1. CoSe (P4/nmm, No. 129), nanosheet, 3 layers: PBE+D3(BJ) cleavage energy 0.72 J/m2
2. Sn3S2Se4 (R3, No. 146), nanosheet, 2 layers: PBE+D3(BJ) cleavage energy 0.36 J/m2
3. 1T-SnS2, nanosheet, 4 layers: r²SCAN+D3(BJ) cleavage energy 0.30 J/m2
4. Bi3SbS3Te3 (Pm, No. 6), nanosheet, 1 layer: PBE+D3(BJ) cleavage energy 0.40 J/m2